Simulation summary

- Y2VPt3Si4 (No. 115): DFT-r2SCAN ρλ along the worst axis 151 ×10⁻¹⁶ Ω m²
- VAlGe (P4/nmm): DFT-r2SCAN ρλ along the worst axis 42.3 ×10⁻¹⁶ Ω m²
- Ca3Ni2Sn2 (Pbcm): DFT-r2SCAN ρλ along the worst axis 113 ×10⁻¹⁶ Ω m²
- NiGeSe (No. 14): DFT-r2SCAN ρλ along the worst axis 82.9 ×10⁻¹⁶ Ω m²
- CaMgNi2In4 (Amm2): DFT-r2SCAN ρλ along the worst axis 20.0 ×10⁻¹⁶ Ω m²
- V7Ru6B8 (No. 175): DFT-r2SCAN ρλ along the worst axis 45.9 ×10⁻¹⁶ Ω m²
- Ti4Co2In5 (P2/m): DFT-r2SCAN ρλ along the worst axis 70.3 ×10⁻¹⁶ Ω m²
- La2Cu4AgSn3 (No. 115): DFT-r2SCAN ρλ along the worst axis 31.2 ×10⁻¹⁶ Ω m²
- Ca3RhAl3Si2 (No. 189): DFT-r2SCAN ρλ along the worst axis 22.5 ×10⁻¹⁶ Ω m²
- Ca6Ir2Au (Immm): DFT-r2SCAN ρλ along the worst axis 41.4 ×10⁻¹⁶ Ω m², degree of spin polarization of the current 14 %
- SrMg2InSn (No. 107): DFT-r2SCAN ρλ along the worst axis 55.8 ×10⁻¹⁶ Ω m²
- La2MnPt3Ga4 (No. 115): DFT-r2SCAN ρλ along the worst axis 43.3 ×10⁻¹⁶ Ω m²